[r2SCAN+rVV10] monoclinic KCuCdS2 [P2/c]: EFG tensor eigenvalue Vzz for K = 1.04 ×10²¹ V/m², asymmetry parameter of the electric field gradient at K = 0.17, magnitude of the K quadrupole coupling constant = 1.52 MHz, highest-frequency K NQR line = 0.764 MHz, EFG tensor eigenvalue Vzz for Cu = -11.3 ×10²¹ V/m², asymmetry parameter of the electric field gradient at Cu = 0.12